Sn2NbTe4 (space group C2/m)
functional: DFT (PBEsol)
volume of the unit cell: 409.2 Å³
number of atoms in the cell: 14
volume per atom: 29.23 Å³

La4RuAu (space group Cmmm)
functional: DFT (PBEsol)
volume of the conventional unit cell: 405.3 Å³
number of atoms in the cell: 12

CdO (space group Fm-3m)
functional: LDA+U
unit cell volume (Z = 4): 100.9 Å³

beta-Si3N4
functional: HSE06 hybrid DFT
conventional cell volume: 145.2 Å³
number of atoms in the cell: 14
volume per atom: 10.37 Å³

OsIr3Al4 (space group Im-3m)
functional: r2SCAN meta-GGA
cell volume V: 214.1 Å³
number of formula units Z: 2

K2Mn3S4 (space group P2/c)
functional: DFT (PBE)
cell volume (Z = 2): 411.5 Å³

NaHf3N4 (space group P63/mmc)
functional: r2SCAN meta-GGA
unit-cell volume (32 atoms): 396.5 Å³

CuRhSnS4 (space group Imma)
functional: r2SCAN meta-GGA
cell volume V (Z = 4): 522.8 Å³
volume per atom: 18.67 Å³